Calculated properties

With r2SCAN+U, we obtain for double perovskite MnNiTb$_{2}$O$_{6}$ a √⟨u_a²⟩ of Mn at 298 K of 0.054 Å, an rms displacement of Mn along the b axis at 298 K of 0.053 Å, a Mn c-axis RMS displacement at 298 K of 0.053 Å, a √⟨u_a²⟩ of O at 298 K of 0.072 Å, an rms displacement of O along the b axis at 298 K of 0.071 Å and an O c-axis RMS displacement at 298 K of 0.073 Å.
Calculations on O3-type sodium ferrite with r2SCAN+U yield a Na c-axis RMS displacement at 298 K of 0.083 Å, an rms thermal displacement of Na atoms normal to the c axis at 298 K of 0.091 Å, a Fe c-axis RMS displacement at 298 K of 0.071 Å, an rms thermal displacement of Fe atoms normal to the c axis at 298 K of 0.062 Å, an O c-axis RMS displacement at 298 K of 0.072 Å and an rms thermal displacement of O atoms normal to the c axis at 298 K of 0.070 Å.
Calculations on monoclinic NaSr$_{2}$AlP$_{3}$ (sodium strontium aluminum phosphide) (space group C2/m, no. 12) with r2SCAN yield a √⟨u_a²⟩ of Na at 298 K of 0.179 Å, an rms displacement of Na along the b axis at 298 K of 0.112 Å, a Na c-axis RMS displacement at 298 K of 0.195 Å, a √⟨u_a²⟩ of Sr at 298 K of 0.107 Å, an rms displacement of Sr along the b axis at 298 K of 0.109 Å and a Sr c-axis RMS displacement at 298 K of 0.095 Å.
Calculations on tetragonal aluminum tantalate (space group I4$_{1}$md, no. 109) with r2SCAN yield an Al c-axis RMS displacement at 298 K of 0.053 Å, an rms thermal displacement of Al atoms normal to the c axis at 298 K of 0.067 Å, a Ta c-axis RMS displacement at 298 K of 0.048 Å, an rms thermal displacement of Ta atoms normal to the c axis at 298 K of 0.060 Å, an O c-axis RMS displacement at 298 K of 0.062 Å and an rms thermal displacement of O atoms normal to the c axis at 298 K of 0.068 Å.
Calculations on tetragonal CuGaAlO$_{4}$ (copper gallium aluminum oxide) (space group P4$_{1}$22, no. 91) with r2SCAN yield an O c-axis RMS displacement at 298 K of 0.072 Å and an rms thermal displacement of O atoms normal to the c axis at 298 K of 0.067 Å.
Calculations on tetragonal copper indium diselenide (space group I$\bar{4}$2m, no. 121) with r2SCAN+rVV10 yield a Cu c-axis RMS displacement at 298 K of 0.176 Å, an rms thermal displacement of Cu atoms normal to the c axis at 298 K of 0.169 Å, an In c-axis RMS displacement at 298 K of 0.160 Å, an rms thermal displacement of In atoms normal to the c axis at 298 K of 0.130 Å, a Se c-axis RMS displacement at 298 K of 0.145 Å and an rms thermal displacement of Se atoms normal to the c axis at 298 K of 0.137 Å.
With r2SCAN+U, we obtain for GdMnGe2O7 (space group Cmme) a √⟨u_a²⟩ of Gd at 298 K of 0.066 Å, an rms displacement of Gd along the b axis at 298 K of 0.057 Å, a Gd c-axis RMS displacement at 298 K of 0.067 Å, a √⟨u_a²⟩ of Mn at 298 K of 0.087 Å, an rms displacement of Mn along the b axis at 298 K of 0.057 Å and a Mn c-axis RMS displacement at 298 K of 0.073 Å.
With r2SCAN+rVV10, we obtain for La2ZrSe5 (space group Pnma) a √⟨u_a²⟩ of Se at 298 K of 0.098 Å, an rms displacement of Se along the b axis at 298 K of 0.085 Å and a Se c-axis RMS displacement at 298 K of 0.087 Å.